Calculations on electron transport in Bi3O5 (space group P-1) with r²SCAN + spin-orbit coupling yield a Seebeck coefficient at 900 K (doping 1e+18 per cm³) of -748 μV/K, a Seebeck coefficient at 900 K (doping 1e+19 per cm³) of -556 μV/K, a Seebeck coefficient at 900 K (doping 1e+20 per cm³) of -357 μV/K and a Seebeck coefficient at 900 K (doping 1e+21 per cm³) of -155 μV/K.
With r²SCAN + spin-orbit coupling, we obtain for electron transport in CuAlTeS (space group I2_12_12_1) a Seebeck coefficient at 900 K (doping 1e+18 per cm³) of -469 μV/K, a Seebeck coefficient at 900 K (doping 1e+19 per cm³) of -278 μV/K and a Seebeck coefficient at 900 K (doping 1e+20 per cm³) of -119 μV/K.
Calculations on holes in MgZn3W4O16 (space group P2) with r²SCAN + spin-orbit coupling yield a Seebeck coefficient at 900 K (doping 1e+18 per cm³) of 834 μV/K, a Seebeck coefficient at 900 K (doping 1e+19 per cm³) of 636 μV/K, a Seebeck coefficient at 900 K (doping 1e+20 per cm³) of 438 μV/K and a Seebeck coefficient at 900 K (doping 1e+21 per cm³) of 240 μV/K.
With HSE06 + spin-orbit coupling, we obtain for holes in AgGa5Te8 (space group C2) a Seebeck coefficient at 900 K (doping 1e+18 per cm³) of 17 μV/K, a Seebeck coefficient at 900 K (doping 1e+19 per cm³) of 399 μV/K, a Seebeck coefficient at 900 K (doping 1e+20 per cm³) of 240 μV/K and a Seebeck coefficient at 900 K (doping 1e+21 per cm³) of 78 μV/K.
Calculations on electrons in Sr3Al2P4 (space group C2/c) with r²SCAN + spin-orbit coupling yield a Seebeck coefficient at 900 K (doping 1e+18 per cm³) of -673 μV/K, a Seebeck coefficient at 900 K (doping 1e+19 per cm³) of -476 μV/K, a Seebeck coefficient at 900 K (doping 1e+20 per cm³) of -288 μV/K and a Seebeck coefficient at 900 K (doping 1e+21 per cm³) of -130 μV/K.
Calculations on holes in ordered Ba0.75Sr0.25MgF4 (space group Cm) with HSE06 + spin-orbit coupling (remark: The holes are so heavy that they may hop rather than move in bands, which the calculation assumes) yield a Seebeck coefficient at 900 K (doping 1e+18 per cm³) of 846 μV/K, a Seebeck coefficient at 900 K (doping 1e+19 per cm³) of 648 μV/K, a Seebeck coefficient at 900 K (doping 1e+20 per cm³) of 450 μV/K and a Seebeck coefficient at 900 K (doping 1e+21 per cm³) of 255 μV/K.
With r²SCAN + spin-orbit coupling, we obtain for electrons in CsClO3 (space group R3m) a Seebeck coefficient at 900 K (doping 1e+18 per cm³) of -770 μV/K, a Seebeck coefficient at 900 K (doping 1e+19 per cm³) of -572 μV/K, a Seebeck coefficient at 900 K (doping 1e+20 per cm³) of -375 μV/K and a Seebeck coefficient at 900 K (doping 1e+21 per cm³) of -193 μV/K.
Calculations on electrons in Rb2SnCl6 (space group Fm-3m) with r²SCAN + spin-orbit coupling yield a Seebeck coefficient at 900 K (doping 1e+18 per cm³) of -548 μV/K, a Seebeck coefficient at 900 K (doping 1e+19 per cm³) of -351 μV/K and a Seebeck coefficient at 900 K (doping 1e+20 per cm³) of -168 μV/K.